At the r2SCAN level, PtPdMg2 in No. 139 shows a size of the Pd NMR quadrupolar coupling CQ of 75.9 MHz and a highest-frequency Pd NQR line of 22.8 MHz.

According to r2SCAN, AuZrHf2N in No. 123 has a size of the Zr NMR quadrupolar coupling CQ of 57.0 MHz, a highest-frequency Zr NQR line of 17.1 MHz, a nitrogen electric field gradient (Vzz) of -0.20 ×10²¹ V/m², an electric field gradient asymmetry η at the nitrogen nucleus of 0.00, a size of the N NMR quadrupolar coupling CQ of 0.097 MHz and a highest-frequency N NQR line of 0.072 MHz.

According to r2SCAN, NaAlSeS in Cc has a size of the Al NMR quadrupolar coupling CQ of 4.17 MHz, a highest-frequency Al NQR line of 1.25 MHz, a selenium electric field gradient (Vzz) of 14.5 ×10²¹ V/m², an electric field gradient asymmetry η at the selenium nucleus of 0.82, a sulfur electric field gradient (Vzz) of 6.36 ×10²¹ V/m² and an electric field gradient asymmetry η at the sulfur nucleus of 0.75.

According to r²SCAN+rVV10, C6H5CuN4O2S in No. 14 has a size of the S NMR quadrupolar coupling CQ of 35.4 MHz and a highest-frequency S NQR line of 17.9 MHz.

At the r2SCAN level, InScCa2O5 in No. 36 shows a size of the In NMR quadrupolar coupling CQ of 145 MHz and a highest-frequency In NQR line of 23.5 MHz.

At the r²SCAN+rVV10 level, InHg2CsI4 in No. 1 shows a size of the In NMR quadrupolar coupling CQ of 14.9 MHz and a highest-frequency In NQR line of 2.37 MHz.

According to r2SCAN, Pt5Pd2Nb in No. 139 has a size of the Pd NMR quadrupolar coupling CQ of 23.1 MHz and a highest-frequency Pd NQR line of 6.93 MHz.

At the r2SCAN level, SnGaRu2 in No. 123 shows a size of the Ga NMR quadrupolar coupling CQ of 3.44 MHz, a highest-frequency Ga NQR line of 1.72 MHz, a tin electric field gradient (Vzz) of 1.68 ×10²¹ V/m² and an electric field gradient asymmetry η at the tin nucleus of 0.00.

At the r2SCAN level, Sc2ZrAl in I4/mmm shows a size of the Zr NMR quadrupolar coupling CQ of 1.94 MHz, a highest-frequency Zr NQR line of 0.583 MHz, an aluminum electric field gradient (Vzz) of 1.48 ×10²¹ V/m², an electric field gradient asymmetry η at the aluminum nucleus of 0.00, a size of the Al NMR quadrupolar coupling CQ of 5.24 MHz and a highest-frequency Al NQR line of 1.57 MHz.

According to r2SCAN, PtNiCrV in No. 47 has a size of the Cr NMR quadrupolar coupling CQ of 4.85 MHz, a highest-frequency Cr NQR line of 2.53 MHz, a nickel electric field gradient (Vzz) of -0.52 ×10²¹ V/m², an electric field gradient asymmetry η at the nickel nucleus of 0.51, a size of the Ni NMR quadrupolar coupling CQ of 2.03 MHz and a highest-frequency Ni NQR line of 1.06 MHz.

At the r²SCAN+rVV10 level, In2Ca6NSe in No. 225 shows a size of the In NMR quadrupolar coupling CQ of 1.55 MHz, a highest-frequency In NQR line of 0.259 MHz, a nitrogen electric field gradient (Vzz) of -0.119 ×10²¹ V/m², an electric field gradient asymmetry η at the nitrogen nucleus of 0.00, a size of the N NMR quadrupolar coupling CQ of 0.059 MHz and a highest-frequency N NQR line of 0.044 MHz.

According to r2SCAN, Al2Zn5Ca in No. 71 has a size of the Al NMR quadrupolar coupling CQ of 3.94 MHz and a highest-frequency Al NQR line of 1.10 MHz.

According to r²SCAN+rVV10, In2ZnCsCl5 in No. 140 has a size of the Zn NMR quadrupolar coupling CQ of 4.44 MHz, a highest-frequency Zn NQR line of 1.33 MHz, an indium electric field gradient (Vzz) of -3.48 ×10²¹ V/m², an electric field gradient asymmetry η at the indium nucleus of 0.51, a size of the In NMR quadrupolar coupling CQ of 65.0 MHz and a highest-frequency In NQR line of 10.6 MHz.

At the r2SCAN level, Fe2TaZr in No. 123 shows a size of the Ta NMR quadrupolar coupling CQ of 396 MHz, a highest-frequency Ta NQR line of 84.2 MHz, an iron electric field gradient (Vzz) of -0.60 ×10²¹ V/m² and an electric field gradient asymmetry η at the iron nucleus of 0.54.

At the r2SCAN level, Sn3In2Ba2 in No. 12 shows a size of the In NMR quadrupolar coupling CQ of 123 MHz and a highest-frequency In NQR line of 20.3 MHz.

According to r2SCAN, CrZrP in No. 129 has a size of the Cr NMR quadrupolar coupling CQ of 5.82 MHz, a highest-frequency Cr NQR line of 2.91 MHz, a phosphorus electric field gradient (Vzz) of 1.50 ×10²¹ V/m² and an electric field gradient asymmetry η at the phosphorus nucleus of 0.00.

According to r²SCAN+rVV10, SrBa2SiO in No. 123 has a size of the O NMR quadrupolar coupling CQ of 1.21 MHz and a highest-frequency O NQR line of 0.364 MHz.

At the r2SCAN level, Zn3NiY10 in No. 194 shows a size of the Zn NMR quadrupolar coupling CQ of 9.89 MHz and a highest-frequency Zn NQR line of 2.92 MHz.

At the r2SCAN level, Ti2ZrAs in No. 63 shows a size of the Ti NMR quadrupolar coupling CQ of 11.7 MHz, a highest-frequency Ti NQR line of 2.32 MHz, an arsenic electric field gradient (Vzz) of -1.73 ×10²¹ V/m², an electric field gradient asymmetry η at the arsenic nucleus of 0.55, a size of the As NMR quadrupolar coupling CQ of 13.0 MHz and a highest-frequency As NQR line of 6.83 MHz.

According to r²SCAN+rVV10, GaLiCsI3 in No. 11 has a size of the Li NMR quadrupolar coupling CQ of 0.040 MHz, a highest-frequency Li NQR line of 0.021 MHz, a gallium electric field gradient (Vzz) of -0.97 ×10²¹ V/m², an electric field gradient asymmetry η at the gallium nucleus of 0.51, a size of the Ga NMR quadrupolar coupling CQ of 4.02 MHz and a highest-frequency Ga NQR line of 2.09 MHz.

According to r2SCAN, Co3VTi2 in No. 123 has a size of the V NMR quadrupolar coupling CQ of 0.181 MHz and a highest-frequency V NQR line of 0.039 MHz.

According to r2SCAN, Zn2Rh2LaB in No. 123 has a size of the B NMR quadrupolar coupling CQ of 1.49 MHz and a highest-frequency B NQR line of 0.744 MHz.

At the r2SCAN level, RhZnCa2O6 in No. 14 shows a size of the Zn NMR quadrupolar coupling CQ of 4.86 MHz, a highest-frequency Zn NQR line of 1.43 MHz, a rhodium electric field gradient (Vzz) of 0.36 ×10²¹ V/m² and an electric field gradient asymmetry η at the rhodium nucleus of 0.97.

According to r2SCAN, In2Cu2Ca in No. 12 has a size of the Cu NMR quadrupolar coupling CQ of 23.0 MHz, a highest-frequency Cu NQR line of 11.5 MHz, an indium electric field gradient (Vzz) of -14.6 ×10²¹ V/m², an electric field gradient asymmetry η at the indium nucleus of 0.25, a size of the In NMR quadrupolar coupling CQ of 273 MHz and a highest-frequency In NQR line of 45.2 MHz.